When the scheelite-type UGeO4 (001) surface (11.0 Å film) is calculated with PBEsol (remark: doubtful), the vacuum work function is 4.20 eV. When the La5AuSe4 (001) surface (Immm, #71) (top layer half a layer of LaAu, then LaSe) is calculated with r²SCAN+rVV10, the vacuum work function is 2.61 eV. When the Nb4Rh (0001) surface (R-3m, #166) (13.8 Å film) is calculated with r2SCAN, the vacuum work function is 3.82 eV. We ran r²SCAN+rVV10 on the YGe2Si (021) surface (Cmcm, #63) and found that its vacuum work function is 4.61 eV. We ran r2SCAN on the RhAs3 (211) surface (Im-3, #204) (top layer As, then 2 Rh) and found that its vacuum work function is 4.65 eV. When the Zr2TiN2 (201) surface (C2/m, #12) is calculated with r2SCAN, the vacuum work function is 2.79 eV. When the Y6Bi3TeSe2 (010) surface (C2/m, #12) (12.8 Å film) is calculated with r²SCAN+SOC, the vacuum work function is 3.19 eV. When the hexagonal NbB2 (10-11) surface is calculated with r2SCAN, the vacuum work function is 4.36 eV. Experimentally, NbB2 (P6/mmm) has a work function of 3.65 eV (probably effective work function, thermionic emission). We ran r2SCAN on the CaIrSi3 (101) surface (I4mm, #107) (top layer Ca, then Si) and found that its vacuum work function is 2.47 eV. When the Zr4N5 (100) surface (I4/m, #87) (14.4 Å film) is calculated with r2SCAN, the vacuum work function is 2.22 eV. When the NbW4 (100) surface (C2/m, #12) is calculated with r2SCAN, the vacuum work function is 3.94 eV. When the (10-10) surface of TiCoGe (P-62m) (ending in TiCoGe over Co) is calculated with r2SCAN, the vacuum work function is 4.29 eV. We ran PBEsol on the (310) surface of Y2MgGa2 (P4/mbm) and found that its vacuum work function is 3.69 eV. We ran r2SCAN on the zircon-type TbCrO4 (110) surface (top layer 2 O, then TbCr, pattern: 1 of 2 that end so) and found that its vacuum work function is 4.98 eV. When the Cu5As2 (121) surface (Ibam, #72) is calculated with r2SCAN, the vacuum work function is 4.60 eV. When the (010) surface of AuTaTe5 (Cmcm) (ending in Te over 4 Te) is calculated with r²SCAN+rVV10, the vacuum work function is 4.59 eV. When the (100) surface of UBC (Cmcm) (7.2 Å film) is calculated with r2SCAN, the vacuum work function is 3.29 eV. We ran r2SCAN on the Sc4Zr2Tc3Al3 (0001) surface (P-3m1, #164) and found that its vacuum work function is 3.61 eV. When the La4B2CI5 (20-1) surface (C2/m, #12) (top layer I (out of La2I), then LaI, I, La, C, C, La, I, I, LaI, La2I and I) is calculated with r²SCAN+rVV10, the vacuum work function is 3.75 eV. We ran r2SCAN on the (101) surface of YPd (Cmcm) and found that its vacuum work function is 3.30 eV. We ran vdW-DF2 on the YNbSi (100) surface (I4/mmm, #139) (7.9 Å film) and found that its vacuum work function is 3.14 eV. When the SrCa2Ga2 (100) surface (I4/mmm, #139) (9.7 Å film) is calculated with HSEsol, the vacuum work function is 2.63 eV. When the ZrW4O12 (301) surface (I4/mmm, #139) (top layer O, then half a layer of W and 2 O) is calculated with r2SCAN, the vacuum work function is 4.05 eV. We ran r²SCAN+SOC on V_S^{×} (next to 2 Sn and 1 Ti) in a sheet of TiSn2TaS8 (36-atom cell) and found that its vacuum work function is 5.77 eV.